Simulation summary

Within AM05, Ba3 Er2 P4 S16 [Pbcn] is found to have a unit cell volume of 2469 Å³ and a number of atoms in the cell of 100.

Cs1 O8 Rb2 Ta1 [I-42m] was studied in LDA, where its cell volume (Z = 2) equals 387.3 Å³.

Within r²SCAN+SOC, Sc1 Zn2 Zr1 [P4/mmm] is found to have a volume of the conventional unit cell (Z = 1) of 73.45 Å³ and a volume per atom of 18.36 Å³.

Within r²SCAN+D4, Cl3 H3 N1 P1 [Pmn2_1] is found to have a unit-cell volume of 289.6 Å³ and a number of formula units Z of 2.